Calculated properties

r2SCAN meta-GGA gives Li3FeN2 [Ibam] a magnetic energy difference ΔE = E_other − EFM (lowest-energy other order) of -747 meV per magnetic atom.

r2SCAN meta-GGA predicts that FeHf2ZrN5 [C2/m] has a magnetic energy difference ΔE = E_other − EFM (lowest-energy other order) of -485 meV per magnetic atom.